Compound; Method; Remark; Result
P-4m2 AlInAs2(112) [zincblende (110)] on I-42d ZnSnP2(110), fit 4; r2SCAN+rVV10 with HSE06 band edges; not checked against measurements; "valence-band edge of the film above that of the substrate 0.24 eV; conduction-band edge of the film above that of the substrate -0.08 eV"
calcium sulfide (100) [Fm-3m]/indium monoselenide (0001) [P63/mmc] junction; r2SCAN+rVV10 with HSE06 band edges; -; "valence-band edge of the film above that of the substrate 0.0652 eV; conduction-band edge of the film above that of the substrate 2.34 eV"
yttrium oxide (110) [Ia-3]/calcium cyanamide (01-12) [R-3m] junction; r2SCAN+rVV10 with HSE06 band edges; -; "valence-band edge of the film above that of the substrate -1.58 eV; conduction-band edge of the film above that of the substrate -0.75 eV"
sodium chloride (100) [Fm-3m]/calcium sulfide (100) [Fm-3m] junction; r2SCAN+rVV10 with HSE06 band edges; -; "valence-band edge of the film above that of the substrate -2.65 eV; conduction-band edge of the film above that of the substrate 0.637 eV"
silicon carbide (110) [F-43m]/bismuth orthosilicate (110) [I-43d] junction; r2SCAN+rVV10 with HSE06 band edges; -; valence-band edge of the film above that of the substrate 1.73 eV
Fd-3m MgAl2O4(110) on P213 ZrOS(110); r2SCAN+rVV10 with HSE06 band edges; -; "valence-band edge of the film above that of the substrate -1.90 eV; conduction-band edge of the film above that of the substrate 1.89 eV"
sodium iodide (110) [Fm-3m]/copper gallium sulfide (110) [I-42d] junction; r2SCAN+rVV10 with HSE06 band edges; -; "valence-band edge of the film above that of the substrate -1.35 eV; conduction-band edge of the film above that of the substrate 0.931 eV"
antimony trisulfide (100) [Pnma]/barium titanate (010) [Amm2] junction; r2SCAN+rVV10 with HSE06 band edges; -; "valence-band edge of the film above that of the substrate 1.64 eV; conduction-band edge of the film above that of the substrate -0.09 eV"
magnesium oxide (100) [Fm-3m]/SrCaSi(100) [Pnma] junction; r2SCAN+rVV10 with HSE06 band edges; -; "valence-band edge of the film above that of the substrate -4.39 eV; conduction-band edge of the film above that of the substrate 1.46 eV"
zinc oxide (11-20) [P63mc]/aluminum arsenide (110) [F-43m] junction; r2SCAN+rVV10 with HSE06 band edges; -; "valence-band edge of the film above that of the substrate -1.81 eV; conduction-band edge of the film above that of the substrate -1.27 eV"
Fm-3m Na2S(111) on P42/mnm MgF2(101), fit 3; r2SCAN+rVV10 with HSE06 band edges; -; "valence-band edge of the film above that of the substrate 5.32 eV; conduction-band edge of the film above that of the substrate -0.721 eV"
P63/mmc SrCuAs(10-12) on F-43m CdS(110); r2SCAN+rVV10 with HSE06 band edges; -; "valence-band edge of the film above that of the substrate 2.18 eV; conduction-band edge of the film above that of the substrate 0.592 eV"
MgAl2Se4(0001) [R-3m]/Ag2BaSnS4(010) [I222] junction; r2SCAN+rVV10 with HSE06 band edges; -; "valence-band edge of the film above that of the substrate -0.25 eV; conduction-band edge of the film above that of the substrate 0.39 eV"
molybdenum disulfide (0001) [R3m]/gallium oxide (0001) [R-3c] junction; r2SCAN+rVV10 with HSE06 band edges; -; "valence-band edge of the film above that of the substrate 1.61 eV; conduction-band edge of the film above that of the substrate -1.62 eV"
tin dioxide (110) [P42/mnm]/4H silicon carbide (10-10) junction; r2SCAN+rVV10 with HSE06 band edges; -; "valence-band edge of the film above that of the substrate -2.14 eV; conduction-band edge of the film above that of the substrate -2.42 eV"
aluminum phosphide (110) [F-43m]/lithium sulfide (110) [Fm-3m] junction; r2SCAN+rVV10 with HSE06 band edges; -; "valence-band edge of the film above that of the substrate 1.37 eV; conduction-band edge of the film above that of the substrate -0.691 eV"
barium oxide (100) [Fm-3m]/lanthanum tantalate (100) [P21/c] junction; r2SCAN+rVV10 with HSE06 band edges; -; "valence-band edge of the film above that of the substrate 1.59 eV; conduction-band edge of the film above that of the substrate -0.182 eV"
SrBiO3(011) [P21/c]/bismuth niobate (010) [Pnna] junction; r2SCAN+rVV10 with HSE06 band edges; -; "valence-band edge of the film above that of the substrate 1.49 eV; conduction-band edge of the film above that of the substrate -1.56 eV"
hafnium silicate (100) [I41/amd]/strontium zinc oxide (001) [Pnma] junction; r2SCAN+rVV10 with HSE06 band edges; -; "valence-band edge of the film above that of the substrate -0.07 eV; conduction-band edge of the film above that of the substrate 3.37 eV"
tungsten diselenide (0001) [P63/mmc]/MgAl2C2(0001) [P-3m1] junction; r2SCAN+rVV10 with HSE06 band edges; -; "valence-band edge of the film above that of the substrate -0.820 eV; conduction-band edge of the film above that of the substrate -1.93 eV"
lutetium orthovanadate (110) [I41/amd]/platinum dioxide (110) [Pnnm] junction; r2SCAN+rVV10 with HSE06 band edges; -; "valence-band edge of the film above that of the substrate -0.99 eV; conduction-band edge of the film above that of the substrate 1.32 eV"
sodium selenide (110) [Fm-3m]/silicon(100) [Fd-3m] junction, coincidence cell 3; r2SCAN+rVV10 with HSE06 band edges; -; "valence-band edge of the film above that of the substrate -1.93 eV; conduction-band edge of the film above that of the substrate -0.0946 eV"
Cu2HgSiS4(110) [Pmn21]/platinum dioxide (110) [Pnnm] junction; r2SCAN+rVV10 with HSE06 band edges; -; "valence-band edge of the film above that of the substrate 0.50 eV; conduction-band edge of the film above that of the substrate 0.03 eV"
Cmcm AgCuS(100) on Cmcm La3TaO7(110); r2SCAN+rVV10 with HSE06 band edges; -; "valence-band edge of the film above that of the substrate 2.00 eV; conduction-band edge of the film above that of the substrate -1.80 eV"
cadmium tin phosphide (100) [I-42d]/gallium arsenide (100) [F-43m] junction, coincidence cell 2; r2SCAN+rVV10 with dielectric-dependent hybrid r2SCAN band edges; not checked against measurements; "valence-band edge of the film above that of the substrate -0.33 eV; conduction-band edge of the film above that of the substrate -0.39 eV"
tin dioxide (110) [P42/mnm]/strontium yttrium oxide (001) [Pnma] junction; r2SCAN+rVV10 with HSE06 band edges; -; "valence-band edge of the film above that of the substrate -1.05 eV; conduction-band edge of the film above that of the substrate -3.49 eV"
aluminum arsenide (110) [F-43m]/InGaAs2(112) [P-4m2] [zincblende (110)] junction; r2SCAN+rVV10 with dielectric-dependent hybrid r2SCAN band edges; not checked against measurements; "valence-band edge of the film above that of the substrate -0.85 eV; conduction-band edge of the film above that of the substrate 0.79 eV"
zinc tin phosphide (110) [I-42d]/strontium titanate (100) [Pm-3m] junction, coincidence cell 4; r2SCAN+rVV10 with HSE06 band edges; -; "valence-band edge of the film above that of the substrate 2.08 eV; conduction-band edge of the film above that of the substrate 0.466 eV"
P-31m CdAs2O6(10-10) on R-3c Al2O3(01-12); r2SCAN+rVV10 with HSE06 band edges; -; "valence-band edge of the film above that of the substrate -0.297 eV; conduction-band edge of the film above that of the substrate -4.27 eV"
tin disulfide (0001) [P-3m1]/hafnium oxide (111) [Fm-3m] junction, coincidence cell 2; r2SCAN+rVV10 with HSE06 band edges; -; "valence-band edge of the film above that of the substrate 0.599 eV; conduction-band edge of the film above that of the substrate -2.55 eV"
cadmium diphosphide (100) [Pna21]/bismuth metasilicate (100) [Cmc21] junction; r2SCAN+rVV10 with HSE06 band edges; -; "valence-band edge of the film above that of the substrate 1.81 eV; conduction-band edge of the film above that of the substrate 0.193 eV"
barium oxide (100) [Fm-3m]/lead titanate (100) [Pm-3m] junction; r2SCAN+rVV10 with HSE06 band edges; -; "valence-band edge of the film above that of the substrate -0.407 eV; conduction-band edge of the film above that of the substrate 0.113 eV"